Computed values

r²SCAN+U run on BaCo2V2O8 in I41/acd, no. 142 finished: root-mean-square displacement of Ba along one axis at 0 K = 0.038 angstrom, root-mean-square displacement of Co along one axis at 0 K = 0.041 angstrom, root-mean-square displacement of V along one axis at 0 K = 0.038 angstrom, root-mean-square displacement of O along one axis at 0 K = 0.059 angstrom
r²SCAN+rVV10 run on SnSe2 in Fd-3m finished: root-mean-square displacement of Sn along one axis at 0 K = 0.039 angstrom, root-mean-square displacement of Se along one axis at 0 K = 0.043 angstrom